Calculated properties

Co2RuIr2 in P-3m1 was studied in r²SCAN, where its max. atomic-sphere spin moment ms equals 2.04 μ_B.

tetragonal FeGa₁₀La₂ in I4/mmm, #139 was studied in r²SCAN, where its max. atomic-sphere spin moment ms equals 2.33 μ_B.

Within r²SCAN+U, monoclinic C₂CoLi₂O₆ in P2₁/c, #14 is found to have a max. atomic-sphere spin moment ms of 2.59 μ_B, a splitting between spin-up and spin-down bands averaged over the top 1 eV of filled states of 0.028 eV, an average spin splitting within 1 eV above the conduction band minimum of 0.001 eV and an energy of the most stable non-altermagnetic spin configuration with respect to the most stable altermagnetic one of 0.2 meV per magnetic atom.

cubic CoCuGeIr in F4̄3m, #216 was studied in r²SCAN, where its max. atomic-sphere spin moment ms equals 1.46 μ_B.

monoclinic Ce₂KNbO₆ in C2/m, #12 was studied in r²SCAN+U, where its max. atomic-sphere spin moment ms equals 0.93 μ_B.

Within r²SCAN+U, trigonal AgCoF₆Ir in P3̄1c, #163 is found to have a max. atomic-sphere spin moment ms of 2.65 μ_B.

Within r²SCAN, Ag2Cr3NbS8 in P2/m is found to have a max. atomic-sphere spin moment ms of 2.70 μ_B.

monoclinic CrGeLiS₃ in P2₁/m, #11 was studied in r²SCAN+rVV10, where its max. atomic-sphere spin moment ms equals 2.70 μ_B.

Within r²SCAN+U, CaCo3(P2O7)2 in P21/c is found to have a max. atomic-sphere spin moment ms of 2.64 μ_B, a splitting between spin-up and spin-down bands averaged over the top 1 eV of filled states of 0.014 eV, an average spin splitting within 1 eV above the conduction band minimum of 0.002 eV and an energy of the most stable non-altermagnetic spin configuration with respect to the most stable altermagnetic one of 1.1 meV per magnetic atom.